Computed values

TlAgS (space group Cmcm) was studied in r2SCAN+rVV10, where its conventional cell volume (12 atoms) equals 300.8 Å³ and its volume per atom equals 25.07 Å³. AlBaF₆ (space group Fm-3m, #225) was studied in TPSS, where its cell volume equals 684.6 Å³ and its number of formula units Z equals 4. Within DFT (PBEsol), AsIn₂P (space group P-4m2, #115) is found to have a unit-cell volume of 107.0 Å³, a number of formula units Z of 1 and a volume per atom of 26.74 Å³. Within r2SCAN meta-GGA, InS₈Ti₄ (space group F-43m, #216) is found to have a cell volume V (Z = 4) of 1057 Å³. half-Heusler TiPtSn (space group F-43m) was studied in r2SCAN+rVV10, where its cell volume equals 234.7 Å³ and its number of formula units Z equals 4. Within PET-MAD-S 1.6 (machine-learned potential), AsFNa₂Sr (space group P4/mmm, #123) is found to have a unit cell volume (5 atoms) of 104.5 Å³ and a volume per atom of 20.89 Å³. Within r2SCAN meta-GGA, AuCu₂Si (space group Pnma, #62) is found to have a volume of the unit cell (16 atoms) of 225.0 Å³. Within r2SCAN meta-GGA, IrLiSi₂ (space group Cmcm, #63) is found to have a unit-cell volume of 228.8 Å³ and a number of formula units Z of 4. BFe (space group Cmcm, #63) was studied in PET-OMat-S (machine-learned potential), where its unit-cell volume equals 63.74 Å³ and its number of atoms in the cell equals 8. Ba₂LaO₆Ru (space group R-3, #148) was studied in PET-OMat-S+D3(BJ) (machine-learned potential) (remark: not the ground state), where its unit cell volume (hexagonal axes, Z = 3) equals 472.7 Å³. Within optPBE-vdW, Ti4W4Co4Ni3Pt (space group Immm) is found to have a unit cell volume of 433.0 Å³, a number of atoms in the cell of 32 and a volume per atom of 13.53 Å³. Within PET-OMat-S (machine-learned potential), MnNi (space group R-3m) is found to have a volume of the unit cell (hexagonal axes) of 64.48 Å³ and a number of atoms in the cell of 6.